{"formula": "CsRbAu2I6", "sg": "I-4m2", "xc": "r²SCAN+rVV10", "volume of the conventional unit cell [Å³]": 801.6, "number of atoms in the cell": 20}
{"formula": "C4H7I2NS2", "sg": "Cc", "xc": "DFT-PBEsol", "volume of the conventional unit cell [Å³]": 989.8, "number of formula units Z": 4}
{"formula": "Cr3CoSn2", "sg": "P4mm", "xc": "N12", "volume of the conventional unit cell [Å³]": 84.88, "number of atoms in the cell": 6, "volume per atom [Å³]": 14.15}
{"formula": "TiTa2W8", "sg": "C2/m", "xc": "DFT-r2SCAN", "volume of the conventional unit cell (22 atoms) [Å³]": 356.1, "volume per atom [Å³]": 16.19}
{"formula": "C7H4OBr2", "sg": "P2_1/m", "xc": "r²SCAN+rVV10", "volume of the conventional unit cell (Z = 2) [Å³]": 349.4}
{"formula": "Li2HgSiSe4", "sg": "I-4", "xc": "PET-MAD-S 1.6 (machine-learned potential)", "volume of the conventional unit cell [Å³]": 391.3, "number of atoms in the cell": 16, "volume per atom [Å³]": 24.46}
{"formula": "BiAlO3", "sg": "Imma", "xc": "DFT-r2SCAN", "volume of the conventional unit cell (Z = 4) [Å³]": 215.5}
{"formula": "BeCdZnTe3", "sg": "P3m1", "xc": "PET-MAD-S 1.6 (machine-learned potential)", "volume of the conventional unit cell (Z = 1) [Å³]": 171.7, "volume per atom [Å³]": 28.62}
{"formula": "Ta4VN5", "sg": "I4/m", "xc": "SevenNet-l3i5 (machine-learned potential)", "volume of the conventional unit cell [Å³]": 210.9, "number of atoms in the cell": 20}
{"formula": "Pb4MgIn2O8", "sg": "P-1", "xc": "DFT-r2SCAN", "volume of the conventional unit cell (15 atoms) [Å³]": 248.4}
{"formula": "MoAl", "sg": "P4/mmm", "xc": "DFT-r2SCAN", "volume of the conventional unit cell [Å³]": 30.34, "number of atoms in the cell": 2}
{"formula": "AlTi4N5", "sg": "I4/mmm", "xc": "DFT-r2SCAN", "volume of the conventional unit cell [Å³]": 185.8, "number of formula units Z": 2}
{"formula": "CdHgSeTe", "sg": "Pmm2", "xc": "r²SCAN+D3(BJ)-ATM", "volume of the conventional unit cell [Å³]": 127.1, "number of formula units Z": 1}
{"formula": "ordered Cd0.5Zn0.5S", "sg": "P3m1", "xc": "Stillinger-Weber (force field)", "volume of the conventional unit cell [Å³]": 177.2, "number of atoms in the cell": 8}
{"formula": "Y3ScGeBiSe2", "sg": "Pm", "xc": "DFT-PBEsol", "volume of the conventional unit cell [Å³]": 196.1, "number of formula units Z": 1}
{"formula": "Fe2AlGe", "sg": "P4/mmm", "xc": "MACE-MPA-0 (machine-learned potential)", "volume of the conventional unit cell [Å³]": 46.39, "number of atoms in the cell": 4}